Q: What does r²SCAN give for TmCo2Ge2 (thulium cobalt germanide) [I4/mmm, No. 139]?
A: The worst-axis ρ0λ is 24.4 ×10⁻¹⁶ Ω m².

Task: estimate the r²SCAN result for CrPt6Sn intermetallic [P4/mmm, No. 123].
Answer: worst-axis ρ0λ 11.5 ×10⁻¹⁶ Ω m² and charge-current spin polarization Pj 18 %

Q: What does r²SCAN give for Mg4Au5Al [P4/mmm]?
A: The worst-axis ρ0λ is 12.5 ×10⁻¹⁶ Ω m².

Q: What does r²SCAN give for Rh2CdGa intermetallic [P4/mmm, No. 123]?
A: The worst-axis ρ0λ is 17.2 ×10⁻¹⁶ Ω m².

Task: estimate the r²SCAN result for Zr2IrAl8 intermetallic [P4/mmm, No. 123].
Answer: worst-axis ρ0λ 28.0 ×10⁻¹⁶ Ω m²

Q: What does r²SCAN give for Na2Cu2TiSe4 [C2/m]?
A: The worst-axis ρ0λ is 701 ×10⁻¹⁶ Ω m² and the charge-current spin polarization Pj is -4 %.

Task: estimate the r²SCAN result for V3AuN [Cmmm].
Answer: worst-axis ρ0λ 35.0 ×10⁻¹⁶ Ω m²

Task: estimate the r²SCAN result for ScPtAu2 [P4mm].
Answer: worst-axis ρ0λ 21.0 ×10⁻¹⁶ Ω m²

Q: What does r²SCAN give for SrPd2P4 [Fddd]?
A: The worst-axis ρ0λ is 30.5 ×10⁻¹⁶ Ω m².

Task: estimate the r²SCAN result for ScHf2Ir9 intermetallic [P4/mmm, No. 123].
Answer: worst-axis ρ0λ 10.2 ×10⁻¹⁶ Ω m²

Q: What does r2SCAN+rVV10 give for MnSbSe4 [P2/m]?
A: The worst-axis ρ0λ is 51.5 ×10⁻¹⁶ Ω m² and the charge-current spin polarization Pj is -2 %.

Q: What does r²SCAN give for Sc2Pd2Bi intermetallic [P4/mbm, No. 127]?
A: The worst-axis ρ0λ is 24.3 ×10⁻¹⁶ Ω m².

Task: estimate the r²SCAN result for Ag2ZnAl3 intermetallic [P63/mmc, No. 194].
Answer: worst-axis ρ0λ 15.3 ×10⁻¹⁶ Ω m²

Q: What does r²SCAN give for Sm2Mo2C3 (samarium molybdenum carbide) [C2/m, No. 12]?
A: The worst-axis ρ0λ is 30.4 ×10⁻¹⁶ Ω m².

Task: estimate the r²SCAN result for BaMg5Pd2 intermetallic [Immm, No. 71].
Answer: worst-axis ρ0λ 16.8 ×10⁻¹⁶ Ω m²

Task: estimate the r²SCAN result for SrRh3Ge2 [Imma].
Answer: worst-axis ρ0λ 53.0 ×10⁻¹⁶ Ω m²

Q: What does r²SCAN give for Ba2Ni5Si4 [C2/m]?
A: The worst-axis ρ0λ is 46.4 ×10⁻¹⁶ Ω m².

Q: What does r²SCAN give for Ca2HfZrP4 (calcium hafnium zirconium phosphide) [P2/m, No. 10]?
A: The worst-axis ρ0λ is 96.4 ×10⁻¹⁶ Ω m².

Task: estimate the r²SCAN result for Sc2PtAl8 intermetallic [P4/mmm, No. 123].
Answer: worst-axis ρ0λ 33.4 ×10⁻¹⁶ Ω m²

Q: What does r²SCAN give for Hf3Pd2Cu intermetallic [P4/mmm, No. 123]?
A: The worst-axis ρ0λ is 14.2 ×10⁻¹⁶ Ω m².

Q: What does r²SCAN give for LaRh6GeAs3 [P-6m2, No. 187]?
A: The worst-axis ρ0λ is 18.6 ×10⁻¹⁶ Ω m².

Q: What does r²SCAN give for Ca2IrSn2 intermetallic [C2/m, No. 12]?
A: The worst-axis ρ0λ is 39.5 ×10⁻¹⁶ Ω m².

Q: What does r2SCAN+U give for CaBiCr2O8 (calcium bismuth chromium oxide) [F222, No. 22]?
A: The worst-axis ρ0λ is 353 ×10⁻¹⁶ Ω m² and the charge-current spin polarization Pj is 100 %.

Task: estimate the r2SCAN+rVV10 result for Ba3Pd2Bi4 intermetallic [C2/m, No. 12].
Answer: worst-axis ρ0λ 317 ×10⁻¹⁶ Ω m²

Q: What does r2SCAN+rVV10 give for LaY3Sb4 (lanthanum yttrium antimonide) [Cmmm, No. 65]?
A: The worst-axis ρ0λ is 103 ×10⁻¹⁶ Ω m².

Q: What does r²SCAN give for GdZrAu2Ga2 intermetallic [P-6m2, No. 187]?
A: The worst-axis ρ0λ is 23.0 ×10⁻¹⁶ Ω m² and the charge-current spin polarization Pj is 14 %.

Q: What does r²SCAN give for La2Ni3Ga5 intermetallic [Ibam, No. 72]?
A: The worst-axis ρ0λ is 38.0 ×10⁻¹⁶ Ω m² and the charge-current spin polarization Pj is 0.0 %.

Task: estimate the r²SCAN result for Mg2Rh9Zn intermetallic [P4/mmm, No. 123].
Answer: worst-axis ρ0λ 8.30 ×10⁻¹⁶ Ω m²

Q: What does r²SCAN give for Na2CoMn2S6 (sodium cobalt manganese sulfide) [C2/m, No. 12]?
A: The worst-axis ρ0λ is 142 ×10⁻¹⁶ Ω m² and the charge-current spin polarization Pj is 100 %.

Q: What does r²SCAN give for ScRhB4 [Cmmm]?
A: The worst-axis ρ0λ is 22.7 ×10⁻¹⁶ Ω m².

Q: What does r²SCAN give for YAgO (yttrium silver oxide) [P4/nmm, No. 129]?
A: The worst-axis ρ0λ is 334 ×10⁻¹⁶ Ω m².

Q: What does r²SCAN give for Ba5AgAu intermetallic [P21/m, No. 11]?
A: The worst-axis ρ0λ is 62.4 ×10⁻¹⁶ Ω m² and the charge-current spin polarization Pj is 3 %.